crystal, system, theory, remark, result
wurtzite AlN, "V_N-mediated O_N diffusion, q = +2", RPA+ on r2SCAN's orbitals, "The guest and the vacancy have formal charges of one sign, so they may repel, and be kept together only by the definition; this method missed its lab check", hopping barrier within the (0 0 1) plane 4.59 eV
BN, "Pd migration by the interstitial mechanism, zinc-blende, charge +2, unpaired electrons: 2", RPA+ on HSE06's orbitals, "If the spin changes on the way, to 0 unpaired electrons, the barrier in r2SCAN could be as low as 2.29 eV; In HSE06 the form with 0 unpaired electrons is 0.10 eV lower, and its own barrier is 2.36 eV; The program warned of lost_moment; this method missed its lab check", E_m (3D) 2.23 eV
3C-SiC, "V_C-mediated N_C diffusion, q = +1", HSE06 hybrid DFT, this method missed its lab check, E_m (3D) 4.04 eV